The Cu_Zn–S_O center in ZnO was studied in HSE06 (remark: Cu_Zn–S_O(+4) may not be converged; Cu_Zn–S_O can rearrange into a lower defect), where its metastable (+3/+4) thermodynamic transition level above the valence band edge equals 0.77 eV and its metastable (+3/+4) thermodynamic transition level below the conduction band edge equals 1.76 eV.

Within r2SCAN, N on O's site next to S on O's site in monoclinic HfO2 (P21/c) (remark: N_O–S_O(+7) has rearranged away from the named sites; N_O–S_O(+7) may not be converged; a level of N_O–S_O may be missing) is found to have a metastable (+6/+7) thermodynamic transition level above the valence band edge of 1.26 eV.